Computed values

crystal & space group & functional & remark & result \\
\hline
orthorhombic AlAu3La2 & Fmmm, #69 & r2SCAN & - & unit cell volume (Z = 8) 1159 Å³ \\
tetragonal AlIr2TiY & I-4m2, #119 & r2SCAN & - & unit cell volume 184.2 Å³; number of atoms in the cell 10 \\
orthorhombic Mo2B3 & Cmcm, #63 & HSE06 & - & unit cell volume (Z = 4) 184.5 Å³ \\
SrPdPt4 & P-6m2 & PBE & - & unit cell volume (Z = 1) 114.1 Å³; volume per atom 19.01 Å³ \\
monoclinic La6PS5 & C2/m, #12 & r2SCAN & - & unit cell volume 622.4 Å³; number of atoms in the cell 24 \\
orthorhombic Ga2Hg2Mn & Fmmm, #69 & vdW-DF-C09 & not the ground state & conventional cell volume 389.9 Å³; number of atoms in the cell 20; volume per atom 19.49 Å³ \\
monoclinic TaZnLaSrO6 & Pc, #7 & HSE06 & - & unit cell volume 256.8 Å³; number of atoms in the cell 20 \\
tetragonal La2MgN2 & I4/mmm, #139 & SOGGA & - & conventional cell volume (10 atoms) 187.3 Å³ \\
orthorhombic VTi2Zr2N5 & Imm2, #44 & SevenNet-l3i5 (machine-learned potential) & - & volume of the unit cell 212.1 Å³; number of formula units Z 2 \\
hexagonal TaGe & P-6m2, #187 & TM & - & unit cell volume 33.07 Å³; number of atoms in the cell 2 \\
rhombohedral magnesium hafnate (MgHfO3) & R-3, #148 & PET-OMat-S (machine-learned potential) & - & unit-cell volume (hexagonal axes, Z = 6) 351.4 Å³ \\
Ga4GeS4 & I-4 & r²SCAN+rVV10 & - & unit cell volume 392.0 Å³; number of atoms in the cell 18; volume per atom 21.78 Å³ \\
monoclinic Y12SiGeTe6Se4 & C2/m, #12 & r2SCAN & - & volume of the conventional unit cell (48 atoms) 1294 Å³ \\
delafossite CoPtO2 & - & SevenNet-l3i5 (machine-learned potential) & - & cell volume (hexagonal axes) 126.7 Å³; number of formula units Z 3 \\
Li4NCl & R-3m & HSE06 & - & volume of the conventional unit cell (hexagonal axes, 18 atoms) 223.4 Å³ \\
hexagonal LaKO2 & P63/mmc, #194 & PBEsol & - & unit cell volume (Z = 2) 146.1 Å³ \\
rock-salt germanium monosulfide & - & optB88-vdW & - & conventional cell volume (8 atoms) 166.7 Å³ \\
monoclinic In2Al3As2Sb3 & Cm, #8 & PBEsol & - & unit-cell volume (20 atoms) 574.2 Å³; volume per atom 28.71 Å³ \\
rhombohedral Sc2YLuO6 & R32, #155 & SevenNet-l3i5+D3(BJ) (machine-learned potential) & - & unit-cell volume (hexagonal axes, 30 atoms) 371.1 Å³; volume per atom 12.37 Å³ \\
monoclinic CuCa2Ge2 & C2/m, #12 & r2SCAN & - & cell volume (Z = 4) 425.2 Å³ \\
ZnSiO3 & Ibam & MACE-MPA-0 (machine-learned potential) & doubtful: the cells may differ in a second way, such as a distortion that only some of them made, so their differences needn't come from the stated change & unit-cell volume (Z = 8) 580.8 Å³ \\
rhombohedral Bi2AgRbSe4 & R-3m, #166 & r²SCAN+rVV10 & - & volume of the unit cell (hexagonal axes, Z = 3) 669.1 Å³ \\
monoclinic AgTlCsI3 & P21/m, #11 & r²SCAN+rVV10 & - & unit cell volume 512.9 Å³; number of atoms in the cell 12; volume per atom 42.74 Å³ \\
cubic CoLi6Cl8 & Fm-3m, #225 & r2SCAN & - & unit cell volume 1067 Å³; number of formula units Z 4; volume per atom 17.78 Å³ \\